Within r2SCAN+rVV10, C4H8Cl4N3O2P3 (Cc) is found to have a cell volume V (96 atoms) of 1269 Å³ and a volume per atom of 13.22 Å³.